Simulation summary

Within DFT (r2SCAN), Fe3CoAl4 (space group Cmmm) is found to have a formation energy from the elements of -0.28 eV atom⁻¹.

Within r2SCAN+rVV10, C10H8ClN (space group Pca21) is found to have a formation energy from the elements of -0.04 eV atom⁻¹.

Within DFT (LDA), orthorhombic Cs3Au2Cl (space group No. 71) is found to have a formation energy from the elements of -0.79 eV atom⁻¹.

trigonal Sc3Au2Cu (space group No. 164) was studied in DFT-PBEsol, where its formation energy from the elements equals -0.64 eV atom⁻¹.

Within DFT (r2SCAN), cubic CsPdF3 (space group No. 221) is found to have a formation energy from the elements of -2.14 eV atom⁻¹.

Ga2TeS2 (space group I41md) was studied in r2SCAN+rVV10, where its formation energy from the elements equals -0.69 eV atom⁻¹.

orthorhombic Co2WSi6 (space group No. 21) was studied in SevenNet-0 (machine-learned potential), where its formation energy from the elements equals -0.17 eV atom⁻¹.

Sc3Zr (space group Pmmn) was studied in hybrid DFT (HSE06), where its formation energy from the elements equals -0.01 eV atom⁻¹.

LaTiN2 (space group Pmmn) was studied in DFT (r2SCAN), where its formation energy from the elements equals -1.72 eV atom⁻¹.

rhombohedral NaLuTe2 (space group No. 166) was studied in AM05, where its formation energy from the elements equals -1.26 eV atom⁻¹.

Within DFT (r2SCAN), orthorhombic ordered SrMgSe0.5S1.5 (space group No. 25) is found to have a formation energy from the elements of -1.97 eV atom⁻¹.

Within DFT (r2SCAN), monoclinic V5Se8 (space group No. 12) is found to have a formation energy from the elements of -0.98 eV atom⁻¹.

Within MS0, monoclinic ordered PtS1.25Te0.75 (space group No. 6) (remark: doubtful: it includes the strain energy of another functional's geometry) is found to have a formation energy from the elements of -0.35 eV atom⁻¹.

Within WC, trigonal Zr4Ga2CN (space group No. 164) (remark: doubtful: it includes the strain energy of another functional's geometry) is found to have a formation energy from the elements of -1.05 eV atom⁻¹.

Within DFT (r2SCAN), Zr2VSi (space group P21/m) is found to have a formation energy from the elements of -0.44 eV atom⁻¹.

hexagonal Li3N (space group No. 191) was studied in MACE-MPA-0 (a learned potential that was trained on PBE), at its own relaxed structure and not DFT's, where its formation energy from the elements equals -0.37 eV atom⁻¹. In the lab, it shows a formation enthalpy of -39.42 kcal/mol, or -0.4274 eV/atom (298.15 K, weighted mean of two determinations, solution calorimetry).